Calculated properties

* CaB6O10 (P21/c, no. 14): DFT (r2SCAN) elastic tensor component C44 62.7 GPa, elastic tensor component C55 43.1 GPa, elastic tensor component C66 30.3 GPa, elastic tensor component C15 0.8 GPa, elastic tensor component C25 6.1 GPa, elastic tensor component C35 10.0 GPa
* ScPd3Ga2 (P63/mmc, no. 194): DFT (r2SCAN) unscreened Drude plasma frequency ħω_p 4.84 eV, lowest bare plasma energy over all polarisations 3.48 eV, lowest plasmon energy 13.20 eV, Q_LSP (−ε′/ε″) at 633 nm 0.35, solar absorptance of an opaque sample 39 %, VLT (10 nm film) 43 %
* M'-LuTaO4 (P2/c, no. 13): hybrid DFT (HSE06) E_onset (α = 10 μm⁻¹) 6.207 eV, R at 589 nm 12.38 %, real refractive index (589 nm) 2.086, imaginary refractive index (589 nm) 0.000, real refractive index (193 nm) 3.010, imaginary refractive index (193 nm) 0.368
* La3MnC3 (Cmcm, no. 63): DFT (r2SCAN) Vzz at the Mn nucleus 6.53 ×10²¹ V/m², Mn-site field-gradient asymmetry parameter 0.69, abs(CQ) for Mn 52.1 MHz, max. NQR freq. (Mn) 14.5 MHz
* CsYSSe (R3m, no. 160): DD-RSH-CAM calculated Eg (direct) 3.916 eV
* cubic PbSe(100)/tetragonal SnO2(100) junction: r2SCAN+rVV10 W_sep 0.434 J/m^2, d_min (film–substrate) 2.67 Å, interfacial dipole -1.02 eV
* InUF6 (Fm-3m): r2SCAN+U density 3.51 g/cm³
* K2InScS4 (P-3m1, no. 164): PET-MAD-S 1.6 (machine-learned potential) bulk modulus 51 GPa
* AgAsP2Se6 (R-3, no. 148): r2SCAN+rVV10 Bader volume averaged over Ag sites 19.4 Å^3, Bader volume averaged over As sites 17.7 Å^3, Bader volume averaged over P sites 15.0 Å^3, Bader volume averaged over Se sites 29.4 Å^3
* SrHOI (Pnma), (010) surface, 8.4 Å film: PBEsol+D3(BJ) surface IP 5.08 eV
* C19H16O2 (P-1, no. 2): r2SCAN+rVV10 elastic tensor component C44 10.6 GPa, elastic tensor component C55 3.8 GPa, elastic tensor component C66 2.5 GPa, elastic tensor component C14 0.6 GPa, elastic tensor component C15 -0.1 GPa, elastic tensor component C16 0.2 GPa
* CaYRh2In4 (Amm2, no. 38): DFT (r2SCAN) hyperbolic bandwidth 0.00 eV, mean imaginary part of the interband dielectric function from 800 to 2500 nm 32
* anti-CdCl2-type Cs2O (R-3m, no. 166), Ca_Cs: r2SCAN+rVV10 with HSE06 band edges number of unpaired electrons (q = +1) 0.00, number of unpaired electrons (q = 0) 1
* Mg4MnO5 (C2/m, no. 12), (201) surface, terminated by half a layer of Mn, with O beneath: r2SCAN+U surface LUMO depth below the bulk conduction band minimum 2.15 eV, direction-averaged surface stress (tensile positive) 2.3 N/m
* Fr2SnBrCl5 (I4mm, no. 107): r2SCAN+rVV10 ΔE_hull 3 meV per atom, density 4.69 g/cm³, ΔEf with SOC -1.776 eV atom⁻¹
* Y2NiF8 (C2/m, no. 12): PET-OMat-S (machine-learned potential) (remark: without LO-TO splitting) top zone-centre optical mode 563 cm-1